[r2SCAN meta-GGA] AcFeCoB2 (I-4m2): electrons per atom (filled shells, Ac 6d) = 2.1, band centre from the Fermi level (filled shells, Ac 6d) = -3.17 eV, electrons per atom (filled shells, Ac 5f) = 0.4, band centre from the Fermi level (filled shells, Ac 5f) = -3.40 eV, electrons per atom (filled shells, Fe 3d) = 6.9, band centre from the Fermi level (filled shells, Fe 3d) = -1.96 eV
[r2SCAN with spin–orbit coupling] C₇H₇LaN₂O₈ (P1̄, no. 2), electrons (remark: The electrons are so heavy that they may hop rather than move in bands, which the calculation assumes): Seebeck coefficient at 600 K (doping 1e+18 per cm³) = -726 μV/K, Seebeck coefficient at 600 K (doping 1e+19 per cm³) = -527 μV/K, Seebeck coefficient at 600 K (doping 1e+20 per cm³) = -328 μV/K, Seebeck coefficient at 600 K (doping 1e+21 per cm³) = -118 μV/K
[r2SCAN+rVV10 and r2SCAN] AlAsS₄ (I222, no. 23): strongest Raman line = 396 cm-1, strongest Raman line percent of area = 57, strongest Raman line efficiency = 2000 ×10⁻⁹ per cm per sr, total Raman efficiency = 3600 ×10⁻⁹ per cm per sr, mean electronic permittivity = 4.28
[r2SCAN meta-GGA] Ca3Pd2Sb3 (Cmcm): states at Fermi level with spin-orbit coupling = 0.26 per eV per atom